At the PET-MAD-S 1.6+D3(BJ) (machine-learned potential) level, monoclinic Se2O in #5 shows a volume of the unit cell of 121.3 Å³ and a number of formula units Z of 2.
At the PET-OMAD-S (machine-learned potential) level, trigonal ScGa4AlP6 in #156 shows a unit cell volume of 252.0 Å³ and a number of atoms in the cell of 12.
According to r2SCAN meta-GGA, orthorhombic NbTiSi2 in #31 has a unit cell volume (8 atoms) of 120.1 Å³ and a volume per atom of 15.01 Å³.
According to DFT (PBEsol), HfTa2C in Cmmm has a unit cell volume of 125.7 Å³ and a number of atoms in the cell of 8.